Compound & Space group & Theory & Result \\
\hline
VLi2NaSe4 & No. 121 & r2SCAN+rVV10 & electric field gradient V_zz at Se 5.35 ×10²¹ V/m²; EFG asymmetry parameter η at the Se site 0.37 \\
Zn4AuPdLa2 & No. 38 & r2SCAN meta-GGA & electric field gradient V_zz at Pd 16.1 ×10²¹ V/m²; EFG asymmetry parameter η at the Pd site 0.07; absolute value of the nuclear quadrupole coupling constant of palladium 256 MHz; highest ν_NQR(Pd) 76.8 MHz \\